{"compound": "IrLa2Te", "space_group": "#160", "method": "r2SCAN+rVV10", "first-neighbor distance r(La–Ir) [Å]": 2.92, "first-neighbor distance r(La–Te) [Å]": 3.33}